crystal	symmetry	theory	cell volume (Z = 2) [Å³]
CaAuBi	P4/nmm	PBEsol	158.4